First-principles data

We ran DFT-r2SCAN on Rb2HgO2 (I4/mmm) (T/K = 300) and found that its median heat-carrier MFP is 15 nm, its median group speed of heat-conducting phonon modes is 1.4 km/s and its median τ of heat-carrying phonons is 11 ps.
We ran DFT-r2SCAN on RuSeS (P2_13) (T/K = 300) and found that its median heat-carrier MFP is 92 nm, its median group speed of heat-conducting phonon modes is 3.6 km/s and its median τ of heat-carrying phonons is 22 ps.
When Y3AuS6 (P-1) (at 600 K) is calculated with DFT-r2SCAN, the median heat-carrier MFP is 24 nm, the median group speed of heat-conducting phonon modes is 2.3 km/s and the median τ of heat-carrying phonons is 8.6 ps.
We ran r²SCAN+U on NiMn2Ti3(PO4)6 (R3) (at 600 K) and found that its median heat-carrier MFP is 13 nm, its median group speed of heat-conducting phonon modes is 3.8 km/s and its median τ of heat-carrying phonons is 3.6 ps.